{"compound": "La5Mn2B6", "space_group": "R-3m", "method": "r2SCAN", "mass per unit volume [g cm⁻³]": 6.22}